Calculated properties

Formula	Space group	Theory	Remark	Result
VTi₂H₇	P-3m1	DFT-PBEsol	-	cell volume 60.70 Å³; number of formula units Z 1; volume per atom 6.070 Å³
TaSbO₅	P2/m	PBEsol+U	-	cell volume (14 atoms) 175.1 Å³; volume per atom 12.50 Å³
FeScGe	P-62m	DFT-PBE	-	cell volume (Z = 3) 144.3 Å³
ZnSr₃	P4/mmm	BEEF-vdW	-	cell volume (4 atoms) 170.7 Å³; volume per atom 42.67 Å³
K2SnCl6	P21/c	DFT-r2SCAN	-	cell volume 514.1 Å³; number of formula units Z 2
YZrIn2	Fm-3m	HISS	-	cell volume (Z = 4) 383.2 Å³; volume per atom 23.95 Å³
potassium tin tribromide	R3c	r²SCAN0	-	cell volume (hexagonal axes) 1183 Å³; number of formula units Z 6
V₃AlO₉	C2/c	r²SCAN+U	-	cell volume 756.1 Å³; number of atoms in the cell 52; volume per atom 14.54 Å³
zinc-blende aluminium phosphide	-	DFT-r2SCAN	-	cell volume 164.5 Å³; number of formula units Z 4; volume per atom 20.56 Å³
GeHf₃O₈	Immm	DFT (LDA)	-	cell volume 274.2 Å³; number of formula units Z 2
Ta₃Ca₂NaO₁₀	P4/mmm	DFT-PBE	-	cell volume (16 atoms) 231.9 Å³
hexagonal La2O3	P-3m1	DFT-PBE	-	cell volume 83.21 Å³; number of formula units Z 1
AlGaHgSe₃Te	P1	DFT-PBEsol	-	cell volume 189.0 Å³; number of atoms in the cell 7
Sr2CaNBi	P4/mmm	DFT-PBEsol	-	cell volume (Z = 1) 130.8 Å³
Cd₄ZnS₂Se₃	R3m	DFT (LDA)	-	cell volume (hexagonal axes, 30 atoms) 751.2 Å³; volume per atom 25.04 Å³
potassium metasilicate	Cmcm	r²SCAN+rVV10	-	cell volume 389.5 Å³; number of formula units Z 4; volume per atom 16.23 Å³
CaPd5Ge2	Immm	DFT-r2SCAN	-	cell volume 276.6 Å³; number of formula units Z 2; volume per atom 17.29 Å³
SnGaBa₃H₅	R3m	DFT-r2SCAN	-	cell volume (hexagonal axes, Z = 3) 674.1 Å³
Cd₈Te₃Se₄S	Cm	DFT-PBEsol	-	cell volume (32 atoms) 957.5 Å³
CuFeC2O6	R-3	DFT-PBE	-	cell volume (hexagonal axes) 294.4 Å³; number of formula units Z 3
monoclinic Cr₅Te₈	C2/m	MACE-MPA-0 (machine-learned potential)	-	cell volume (Z = 2) 670.9 Å³
Sb₂OSSe	C2/m	rVV10	-	cell volume 476.5 Å³; number of atoms in the cell 20
RhMnSrAs₂	F222	DFT-HSE06	doubtful: it relaxed to a cell whose proportions differ from the given one's by over 8%	cell volume (Z = 4) 401.9 Å³
Sc₆As₅Te	C2/m	DFT-r2SCAN	-	cell volume 510.7 Å³; number of atoms in the cell 24; volume per atom 21.28 Å³
GeSiS₃	P2₁/c	r²SCAN+rVV10	-	cell volume (20 atoms) 463.8 Å³
PdNiS₃	P2₁/m	r²SCAN+rVV10	-	cell volume (10 atoms) 194.1 Å³; volume per atom 19.41 Å³
BaPdHgIn	R3m	r²SCAN+SOC	-	cell volume (hexagonal axes, 12 atoms) 346.1 Å³
Hg₄Mg₂SSe₅	P3m1	DFT-r2SCAN	-	cell volume (Z = 1) 335.2 Å³
Al₂Ga₄P₃As₃	P-4m2	DFT-r2SCAN	-	cell volume 258.5 Å³; number of formula units Z 1
barium digermanide	P6/mmm	WC	-	cell volume 82.59 Å³; number of atoms in the cell 3; volume per atom 27.53 Å³
BaPbTiSnO6	F-43m	DFT (LDA)	-	cell volume (40 atoms) 508.0 Å³; volume per atom 12.70 Å³
GeC₃	P-4m2	DFT-PBEsol	-	cell volume (Z = 1) 34.33 Å³